Compound, Space group, Method, Result
VCrMnAl, F-43m, DFT-r2SCAN, V 3d partial density of states at the Fermi level per eV per V atom 0.11; Cr 3d partial density of states at the Fermi level per eV per Cr atom 0.11; Mn 3d partial density of states at the Fermi level per eV per Mn atom 0.15; Al 3p partial density of states at the Fermi level per eV per Al atom 0.017
Y2Ir3Al, "R-3m, No. 166", DFT-r2SCAN, Y 4d partial density of states at the Fermi level per eV per Y atom 0.39; Ir 5d partial density of states at the Fermi level per eV per Ir atom 0.41; Al 3p partial density of states at the Fermi level per eV per Al atom 0.24
Pd4Au4Bi, "I4/mmm, No. 139", DFT-r2SCAN, Pd 4d partial density of states at the Fermi level per eV per Pd atom 0.29; Au 5d partial density of states at the Fermi level per eV per Au atom 0.10; Bi 6s partial density of states at the Fermi level per eV per Bi atom 0.060; Bi 6p partial density of states at the Fermi level per eV per Bi atom 0.52
Ca5Rh2, "C2/c, No. 15", DFT-r2SCAN, Ca 3d partial density of states at the Fermi level per eV per Ca atom 0.34; Rh 4d partial density of states at the Fermi level per eV per Rh atom 0.21